DFT results

Within rMS-RPBEl, ZnBeSeTe [Pmm2, no. 25] (+1.5% strain along [001], no Poisson relaxation) is found to have an energy relative to the unstrained cell of 1.578 meV/atom and a uniaxial stress, positive in tension of 1.408 GPa.
PtIr<sub>5</sub> [Cmmm, no. 65] (under biaxial strain of +2% in the (001) plane, other dimensions fixed) was studied in PET-MAD-S 1.6 (machine-learned potential), where its energy relative to the unstrained cell equals 21.68 meV/atom and its mean in-plane stress, positive in tension equals 11.52 GPa.
Within PBEsol, MgGeN<sub>2</sub> (magnesium germanium nitride) [R3m, no. 160] (+1% (10-10) biaxial strain) is found to have an energy relative to the unstrained cell of 1.980 meV/atom and a mean in-plane stress, positive in tension of 2.675 GPa.
Within PBEsol, KNaTl2Cl8 [I-4] (-1% uniaxial strain along [100]) is found to have an energy relative to the unstrained cell of 0.173 meV/atom and a uniaxial stress, positive in tension of -0.162 GPa.
Within PET-OMat-S (machine-learned potential), RhCoNb<sub>10</sub> [C2/m, no. 12] (+3% (100) biaxial strain) is found to have an energy relative to the unstrained cell of 21.18 meV/atom and a mean in-plane stress, positive in tension of 6.294 GPa.
TiAl2 [I41/amd] (+0.75% biaxial strain in the (001) plane) was studied in PET-OMAD-S (machine-learned potential), where its energy relative to the unstrained cell equals 1.089 meV/atom and its mean in-plane stress, positive in tension equals 1.500 GPa.
Zn<sub>3</sub>MgNa<sub>2</sub>K<sub>2</sub>P<sub>4</sub> [Fmm2, no. 42] (+1% uniaxial strain parallel to [100]) was studied in LDA, where its energy relative to the unstrained cell equals 0.562 meV/atom and its uniaxial stress, positive in tension equals 0.881 GPa.
Within LAK, zinc-blende CdS [F-43m] (+0.5% uniaxial strain along [001]) is found to have an energy relative to the unstrained cell of 0.023 meV/atom and a uniaxial stress, positive in tension of 0.117 GPa.
Within PET-OMAD-S (machine-learned potential), Ti3Ir2Pt [P4/mmm] (-2.4% biaxial strain in the (001) plane) is found to have an energy relative to the unstrained cell of 17.10 meV/atom and a mean in-plane stress, positive in tension of -7.584 GPa.
CdIrSr<sub>2</sub> [Cm, no. 8] (+2.25% (001) biaxial strain) was studied in MACE-MPA-0 (machine-learned potential), where its energy relative to the unstrained cell equals 9.470 meV/atom and its mean in-plane stress, positive in tension equals 1.784 GPa.
ZrHf<sub>5</sub>O<sub>6</sub> [P-6, no. 174] (+1.5% [1-100]/[0001] shear strain) was studied in HSE06, where its energy relative to the unstrained cell equals 1.298 meV/atom and its shear stress equals 2.222 GPa.
Within MACE-MPA-0+D3(BJ) (machine-learned potential), Cu<sub>2</sub>SrO<sub>2</sub> [I4<sub>1</sub>/amd, no. 141] (+1.5% uniaxial strain parallel to [110]) is found to have an energy relative to the unstrained cell of 0.559 meV/atom and a uniaxial stress, positive in tension of 0.823 GPa.